DFT results

Within HSE06, substitutional tungsten on the tantalum site in Li2TaNbO6 (R3, No. 146) is found to have a free-to-bound emission linewidth at 300 K (hole capture in charge state 0) of 0.73 eV.

A missing oxygen atom in Ba3Al4O9 (P-1, No. 2) (2i site at (0.04, 0.79, 0.37)) was studied in r2SCAN with HSE06 band edges (remark: further charges may be stable), where its free-to-bound emission linewidth at 300 K (hole capture in charge state +1) equals 0.90 eV.

Substitutional aluminum on the zinc site in ZnTi(BO3)2 (P21/c, No. 14) was studied in r2SCAN with HSE06 band edges (remark: further charges may be stable), where its free-to-bound emission linewidth at 300 K (hole capture in charge state 0) equals 0.69 eV.

A missing praseodymium atom in Rb3Pr3P4S16 (P-1, No. 2) (2i site at (0.25, 0.47, 1.0)) was studied in r2SCAN+rVV10 with HSE06 band edges (remark: further charges may be stable), where its PL FWHM (300 K, electron capture, initial charge -2) equals 0.47 eV.

Fe on Ca's site in SrCa5O6 (C2/m) (site 4h at 0 0.17 0.5) was studied in r2SCAN with HSE06 band edges, where its free-to-bound emission linewidth at 300 K (hole capture in charge state 0) equals 0.63 eV.

Substitutional nitrogen on the selenium site in barium diselenide (C2/c, No. 15) was studied in r2SCAN+rVV10 with HSE06 band edges, where its free-to-bound emission linewidth at 300 K (hole capture in charge state -1) equals 0.39 eV.

Within r2SCAN with HSE06 band edges, substitutional lithium on the magnesium site in magnesium orthosilicate (Cmc21, No. 36) (site 4a: 0 0.36 0.17) (remark: further charges may be stable) is found to have a PL FWHM (300 K, electron capture, initial charge 0) of 0.86 eV.

Within r2SCAN with HSE06 band edges, a missing tin atom in Ca2Al2Sn2O9 (Pbcn, No. 60) is found to have a PL FWHM (300 K, electron capture, initial charge +1) of 0.72 eV.

Substitutional chlorine on the fluorine site in rhombohedral aluminum fluoride was studied in r2SCAN with HSE06 band edges, where its PL FWHM (300 K, electron capture, initial charge +1) equals 0.85 eV.

Within r2SCAN+rVV10 with HSE06 band edges, a missing silver atom in AgMg2InSe4 (I-42m, No. 121) (remark: further charges may be stable) is found to have a PL FWHM (300 K, electron capture, initial charge 0) of 0.38 eV.

Within HSE06, substitutional nitrogen on the oxygen site in CaFe2O4-type strontium yttrium oxide (direct coordinates 0.29 0.25 0.82, Wyckoff symbol 4c) (remark: further charges may be stable) is found to have a PL FWHM (300 K, electron capture, initial charge 0) of 0.61 eV.

Within r2SCAN with HSE06 band edges, Sb on Mo's site in MoO3 (Pna21) is found to have a PL FWHM (300 K, electron capture, initial charge 0) of 0.64 eV.